Calculated properties

TiHfSrBaO<sub>6</sub> [Pmmm, #47], +2% biaxial strain in the (100) plane, other dimensions held by HSE03 => computed VBM–CBM gap 3.54 eV
AlInO<sub>3</sub> [R3m, #160], +2.4% biaxial strain in the (0001) plane by GW (G0W0@PBE) => computed VBM–CBM gap 3.60 eV
cubic cesium lead fluoride [Pm-3m, #221] by HSE06 => computed VBM–CBM gap 3.81 eV
lithium nitride hydride (Li<sub>4</sub>NH) [R-3m, #166] by r2SCAN => computed VBM–CBM gap 1.11 eV